First-principles data

- C8H9NO2 (P21/c, No. 14): r2SCAN+rVV10 electron mass (along b) 5.4 m_e, electron mass (along a) 6.9 m_e
- Cr2EuNaO8 (I-4m2, No. 119): r2SCAN electron mass (along c) 18 m_e
- FeMnBiSrO6 (R3, No. 146): r2SCAN+U electron mass (in the ab plane) 0.84 m_e, electron mass (along c) 0.75 m_e
- Rb2NaCoC6N6 (P21/c, No. 14): r2SCAN electron mass (at 9° from a) 22 m_e, electron mass (along b) 29 m_e